Calculated properties

With r2SCAN+U, we obtain for Ni3TeO6 (nickel orthotellurate) (#146) a shear modulus of 86 GPa and an elastic modulus (E) of 224 GPa.

With r2SCAN meta-GGA, we obtain for Ni9SrP5 (#194) a shear modulus of 71.4 GPa, an elastic modulus (E) of 188 GPa, a Poisson ratio of 0.32, a mass density of 6.63 g/cm3, a bulk modulus of 172 GPa and an elastic anisotropy index Aᵁ of 0.16.

Calculations on Th3Sb4 (#220) with r2SCAN+rVV10 yield a shear modulus of 46.7 GPa, an elastic modulus (E) of 118 GPa, a Poisson ratio of 0.27, a mass density of 9.39 g/cm3, a bulk modulus of 84.7 GPa and an elastic anisotropy index Aᵁ of 0.05.

With r2SCAN meta-GGA, we obtain for Hg3Eu (#194) a shear modulus of 13 GPa and an elastic modulus (E) of 35 GPa.

With r2SCAN meta-GGA, we obtain for Mg5Zn4Ga (P4/mmm) a shear modulus of 21.8 GPa, an elastic modulus (E) of 58.0 GPa, a Poisson ratio of 0.33, a mass density of 4.26 g/cm3, a bulk modulus of 56.4 GPa and an elastic anisotropy index Aᵁ of 4.5.

Calculations on MnMoTa2 (#225) with r2SCAN meta-GGA yield a shear modulus of 89.8 GPa, an elastic modulus (E) of 238 GPa, a Poisson ratio of 0.32, a mass density of 13.7 g/cm3, a bulk modulus of 223 GPa and an elastic anisotropy index Aᵁ of 0.64.

With r2SCAN meta-GGA, we obtain for ordered IrIn0.5Ga0.5 (#123) a shear modulus of 81.5 GPa, an elastic modulus (E) of 217 GPa, a Poisson ratio of 0.33, a mass density of 15.4 g/cm3, a bulk modulus of 218 GPa and an elastic anisotropy index Aᵁ of 0.29.

With r2SCAN meta-GGA, we obtain for Pt2Ti (#71) a shear modulus of 81.2 GPa, an elastic modulus (E) of 218 GPa, a Poisson ratio of 0.34, a mass density of 15.9 g/cm3, a bulk modulus of 231 GPa and an elastic anisotropy index Aᵁ of 1.2.

Calculations on stranskiite (CuZn2As2O8) with r2SCAN meta-GGA yield a shear modulus of 39.4 GPa, an elastic modulus (E) of 103 GPa, a Poisson ratio of 0.30, a mass density of 5.03 g/cm3, a bulk modulus of 78.2 GPa and an elastic anisotropy index Aᵁ of 1.1. In the lab, it shows a density of 5.23 g/cm³ (stranskiite).

With r2SCAN meta-GGA, we obtain for ScCdCuS3 (#160) a shear modulus of 26 GPa and an elastic modulus (E) of 70 GPa.

Calculations on Nb3BaS6 (#193) with r2SCAN meta-GGA yield a shear modulus of 35.2 GPa, an elastic modulus (E) of 89.3 GPa, a Poisson ratio of 0.27, a mass density of 4.29 g/cm3, a bulk modulus of 63.1 GPa and an elastic anisotropy index Aᵁ of 1.4.

Calculations on FeMn2GeO6 (#33) with r2SCAN+U yield a shear modulus of 62 GPa and an elastic modulus (E) of 163 GPa.

Calculations on IrPdSr3O6 (#15) with r2SCAN meta-GGA yield a shear modulus of 49.5 GPa, an elastic modulus (E) of 129 GPa, a Poisson ratio of 0.31, a mass density of 6.99 g/cm3, a bulk modulus of 110 GPa and an elastic anisotropy index Aᵁ of 0.26.

With r2SCAN meta-GGA, we obtain for NiAc2Si (#38) a shear modulus of 19 GPa and an elastic modulus (E) of 50 GPa.

Calculations on C12H8N2O4Zn (#43) with r2SCAN+rVV10 yield a shear modulus of 7.9 GPa, an elastic modulus (E) of 20.5 GPa, a Poisson ratio of 0.29, a mass density of 1.87 g/cm3, a bulk modulus of 13.8 GPa and an elastic anisotropy index Aᵁ of 4.6.

Calculations on NiErB4 (#55) with r2SCAN meta-GGA yield a shear modulus of 157 GPa, an elastic modulus (E) of 378 GPa, a Poisson ratio of 0.20, a mass density of 7.92 g/cm3, a bulk modulus of 208 GPa and an elastic anisotropy index Aᵁ of 0.35.

Calculations on ScPd5Al4 (P4/mmm) with r2SCAN meta-GGA yield a shear modulus of 45.9 GPa, an elastic modulus (E) of 125 GPa, a Poisson ratio of 0.37, a mass density of 7.64 g/cm3, a bulk modulus of 157 GPa and an elastic anisotropy index Aᵁ of 2.7.

Calculations on RuLaPF (#129) with r2SCAN meta-GGA yield a shear modulus of 68.7 GPa, an elastic modulus (E) of 175 GPa, a Poisson ratio of 0.28, a mass density of 7.04 g/cm3, a bulk modulus of 128 GPa and an elastic anisotropy index Aᵁ of 0.52.

Calculations on Sr2Zn6Ge3 (P-62m) with r2SCAN meta-GGA yield a shear modulus of 44.2 GPa, an elastic modulus (E) of 107 GPa, a Poisson ratio of 0.22, a mass density of 5.97 g/cm3, a bulk modulus of 63.2 GPa and an elastic anisotropy index Aᵁ of 0.13.

Calculations on GaFe3Er2 (#166) with r2SCAN meta-GGA yield a shear modulus of 59 GPa and an elastic modulus (E) of 147 GPa.

With r2SCAN meta-GGA, we obtain for Co3Fe (#74) a shear modulus of 111 GPa, an elastic modulus (E) of 281 GPa, a Poisson ratio of 0.27, a mass density of 8.64 g/cm3, a bulk modulus of 203 GPa and an elastic anisotropy index Aᵁ of 0.86.

With DFT (PBEsol), we obtain for FeCoAlSi (F-43m) a shear modulus of 138 GPa and an elastic modulus (E) of 347 GPa.

With r2SCAN meta-GGA, we obtain for InNi2La4B6 (#166) a shear modulus of 71.3 GPa, an elastic modulus (E) of 168 GPa, a Poisson ratio of 0.18, a mass density of 6.86 g/cm3, a bulk modulus of 85.9 GPa and an elastic anisotropy index Aᵁ of 0.55.

Calculations on La5BaS6 (#12) with r2SCAN+rVV10 yield a shear modulus of 41.3 GPa, an elastic modulus (E) of 106 GPa, a Poisson ratio of 0.28, a mass density of 5.42 g/cm3, a bulk modulus of 79.6 GPa and an elastic anisotropy index Aᵁ of 2.1.

With r2SCAN meta-GGA, we obtain for IrNi2CoSc4 (#166) a shear modulus of 64.6 GPa, an elastic modulus (E) of 164 GPa, a Poisson ratio of 0.27, a mass density of 7.10 g/cm3, a bulk modulus of 121 GPa and an elastic anisotropy index Aᵁ of 0.01.

With r2SCAN meta-GGA, we obtain for LiAlH4 (P21/c) a shear modulus of 36 GPa and an elastic modulus (E) of 85 GPa.

With r2SCAN meta-GGA, we obtain for Sn2Rh (#140) a shear modulus of 54.8 GPa, an elastic modulus (E) of 143 GPa, a Poisson ratio of 0.31, a mass density of 9.56 g/cm3, a bulk modulus of 123 GPa and an elastic anisotropy index Aᵁ of 0.38. In the lab, Sn2Rh (CoGe2 type) shows a density of 9.39 g/cm³ (low-temperature form).

With r2SCAN meta-GGA, we obtain for RuPt (P4/nmm) a shear modulus of 146 GPa, an elastic modulus (E) of 377 GPa, a Poisson ratio of 0.29, a mass density of 17.1 g/cm3, a bulk modulus of 298 GPa and an elastic anisotropy index Aᵁ of 0.34.

With r2SCAN meta-GGA, we obtain for Rb2ScSi4O10F (I4/m) a shear modulus of 43.5 GPa, an elastic modulus (E) of 111 GPa, a Poisson ratio of 0.27, a mass density of 3.17 g/cm3, a bulk modulus of 79.6 GPa and an elastic anisotropy index Aᵁ of 1.2.

With r2SCAN meta-GGA, we obtain for Pd2KF5 (#62) a shear modulus of 14.5 GPa, an elastic modulus (E) of 38.2 GPa, a Poisson ratio of 0.32, a mass density of 4.74 g/cm3, a bulk modulus of 33.7 GPa and an elastic anisotropy index Aᵁ of 1.4.

With r2SCAN+U+rVV10, we obtain for Cr2ZnF12 (#2) a shear modulus of 18.4 GPa, an elastic modulus (E) of 45.4 GPa, a Poisson ratio of 0.23, a mass density of 3.75 g/cm3, a bulk modulus of 27.1 GPa and an elastic anisotropy index Aᵁ of 0.50.

Calculations on CdHg2Na2S4 (#60) with r2SCAN+rVV10 yield a shear modulus of 18 GPa and an elastic modulus (E) of 45 GPa.